Calculated properties

- NaLa2NbO6 (R3): MACE-MPA-0 (machine-learned potential) unit cell volume (hexagonal axes) 452.5 Å³, number of formula units Z 3
- LuSc3O6 (R3): PBEsol cell volume V (hexagonal axes, Z = 3) 358.3 Å³
- β-RhBi2: r2SCAN+rVV10 unit-cell volume 305.2 Å³, number of formula units Z 4
- K3VO4 (I-42m): r2SCAN cell volume V (16 atoms) 321.6 Å³, volume per atom 20.10 Å³
- KTlTe2 (I4/mcm): PBEsol unit cell volume (Z = 4) 537.5 Å³
- Na2Pd3Ge5 (Ibam): r2SCAN unit-cell volume 741.2 Å³, number of atoms in the cell 40, volume per atom 18.53 Å³
- Fe4C2AsSe (P-6m2): PBEsol unit cell volume 85.62 Å³, number of atoms in the cell 8
- Ca2AlBiO6 (P21/c): r2SCAN+D3(BJ)-ATM unit cell volume (Z = 2) 232.8 Å³
- Hf3Ti2C2N3 (Imm2): PBEsol unit-cell volume 218.7 Å³, number of atoms in the cell 20
- β-Mg3As2 (P-3m1): PBEsol volume of the conventional unit cell 105.0 Å³, number of atoms in the cell 5
- SrNiCl6 (R-3m): r2SCANh unit cell volume (hexagonal axes) 590.0 Å³, number of atoms in the cell 24
- AgMnSi (F-43m): PBEsol unit cell volume (Z = 4) 207.1 Å³
- Fe2Au (P4/nmm): r2SCAN cell volume 83.28 Å³, number of formula units Z 2
- K2La(NO3)5·2H2O (Fdd2): r2SCAN unit cell volume (Z = 8) 2970 Å³
- rutile iridium oxide: rVV10 conventional cell volume 66.78 Å³, number of atoms in the cell 6
- příbramite (copper antimony diselenide) (Pnma): PET-MAD-S 1.6 (machine-learned potential) volume of the conventional unit cell (Z = 4) 387.0 Å³
- Ba5Sb4Te3 (P-3m1): PBEsol cell volume 463.0 Å³, number of formula units Z 1
- Hf6PdSb (Pm-3): PET-OMat-S (machine-learned potential) unit-cell volume 166.2 Å³, number of atoms in the cell 8, volume per atom 20.77 Å³
- Hf4Ru2In5 (P2/m): r2SCAN cell volume V (Z = 1) 229.9 Å³
- CaCu2Zn2B (P4/mmm): PET-OMat-S (machine-learned potential) unit cell volume 92.36 Å³, number of formula units Z 1
- ScHfTe4 (P2/m): rVV10 volume of the conventional unit cell (Z = 1) 187.1 Å³, volume per atom 31.19 Å³
- LiAg2Ge (Fm-3m): MACE-MPA-0 (machine-learned potential) unit cell volume (Z = 4) 264.2 Å³
- Ga2NAs (P3m1): PBEsol cell volume V 66.51 Å³, number of formula units Z 1
- Ru2AlGe (P4/mmm): r2SCAN cell volume V (4 atoms) 53.08 Å³
- Sc4In2GaAlN8 (Cm): MACE-MPA-0+D3(BJ) (machine-learned potential) unit cell volume 351.9 Å³, number of atoms in the cell 32
- Ga3Al3N2P4 (Cm): SevenNet-0+D3(BJ) (machine-learned potential) volume of the unit cell (24 atoms) 414.2 Å³, volume per atom 17.26 Å³
- orthorhombic cesium dihydrogen arsenate: HSE06 unit cell volume (Z = 8) 1045 Å³
- Ni3GaN (Pm-3m): LDA volume of the conventional unit cell (Z = 1) 50.33 Å³, volume per atom 10.07 Å³
- As2TeSe2 (C2): rev-vdW-DF2 volume of the unit cell 543.6 Å³, number of formula units Z 4
- TiRuAgAl (F-43m): PET-OMAD-S (machine-learned potential) conventional cell volume (16 atoms) 235.3 Å³, volume per atom 14.71 Å³
- Sr3Hf2PbO9 (P-3m1): TM unit-cell volume (Z = 1) 214.8 Å³
- Al4P3As (I-42m): rSCAN unit cell volume 336.7 Å³, number of formula units Z 2